First-principles data

Q: What does HSE give for RbPaSe2S in P4/mmm?
A: The calculated E_gap is 1.6 eV.

Q: What does r²SCAN give for FeRh2Ir2 in Immm?
A: The occupation n_3d per Fe atom is 6.5, the band center ε_3d − EF of occupied Fe states is -3.57 eV, the occupation n_4d per Rh atom is 8.2, the band center ε_4d − EF of occupied Rh states is -3.19 eV, the occupation n_5d per Ir atom is 7.9 and the band center ε_5d − EF of occupied Ir states is -3.64 eV.

Q: What does PET-OMat-S (machine-learned potential) give for FeS (ferrous sulfide) in P63/mmc?
A: The highest phonon frequency at q = 0 for the cell used in the calculation is 334.8 cm^-1.

Q: What does r²SCAN+rVV10 give for K3Tl2AgCl6 in C2/m?
A: The occupation n_3p per K atom is 6.0, the mean energy of the filled potassium 3p states measured from the valence band edge is -12.08 eV, the occupation n_6s per Tl atom is 1.9, the mean energy of the filled thallium 6s states measured from the valence band edge is -3.05 eV, the occupation n_6p per Tl atom is 0.8 and the occupation n_4d per Ag atom is 10.

Q: What does r²SCAN+U give for RbSr2CoO4 in Cmcm?
A: The effective mass of electrons is 35.00 m_0.

Task: estimate the r²SCAN result for Fe-P-B-Ta metallic glass (24 at.% P, 10 at.% B and 6 at.% Ta, balance Fe) (remark: a learned potential made the glass).
Answer: harmonic phonon specific heat at 100 K 0.216 J g⁻¹ K⁻¹, harmonic phonon specific heat at 150 K 0.304 J g⁻¹ K⁻¹, harmonic phonon specific heat at 200 K 0.357 J g⁻¹ K⁻¹, harmonic phonon specific heat at 250 K 0.390 J g⁻¹ K⁻¹, harmonic phonon specific heat at 300 K 0.411 J g⁻¹ K⁻¹ and harmonic phonon specific heat at 400 K 0.435 J g⁻¹ K⁻¹

Task: estimate the r²SCAN+rVV10 with HSE06 band edges result for the MgGeAs2(001)/BaZrO3(100) interface.
Answer: valence-band edge of MgGeAs2 above that of BaZrO3 3.37 eV and conduction-band edge of MgGeAs2 above that of BaZrO3 0.207 eV

Task: estimate the r²SCAN result for Heusler Ru2CrSn.
Answer: B/G ratio 1.72, vl 6.12 km/s, sound velocity vT (shear mode) 3.51 km/s, mean sound velocity vm 3.90 km/s, TD 472 K and κ_min 1.2 W/(m·K)